Calculations on Ca3Cu6Ga2 [Im-3m] with r2SCAN yield a zz component of the Ca electric-field-gradient tensor in its principal axis system of 2.34 ×10²¹ V/m², a quadrupole asymmetry parameter for calcium of 0.00, a magnitude of e²qQ/h at the Ca site of 2.31 MHz, a highest ν_NQR(Ca) of 0.495 MHz, a zz component of the Cu electric-field-gradient tensor in its principal axis system of 5.44 ×10²¹ V/m² and a quadrupole asymmetry parameter for copper of 0.03.
With r2SCAN+rVV10, we obtain for CsRbGeSe2S [C2/m, monoclinic] a zz component of the Cs electric-field-gradient tensor in its principal axis system of 5.19 ×10²¹ V/m², a quadrupole asymmetry parameter for cesium of 0.60, a magnitude of e²qQ/h at the Cs site of 0.430 MHz, a highest ν_NQR(Cs) of 0.089 MHz, a zz component of the Rb electric-field-gradient tensor in its principal axis system of 2.77 ×10²¹ V/m² and a quadrupole asymmetry parameter for rubidium of 0.01.